Computed values

Compound, Symmetry, Case, Method, Remark, Directionally averaged hole effective mass (harmonic mean) [m_e]
Zr3GeO8, P-43m, -, mBJ, doubtful, 3.479
rhombohedral ordered BaS0.25Se0.75, R-3m, -, LDA, -, 0.470
R-Nb2O5, -, "ε_[001] = +2.4%, uniaxial", PBEsol, doubtful, 1.998
triclinic RbLiSnBr3Cl3, P1, -, PBEsol, doubtful, 2.833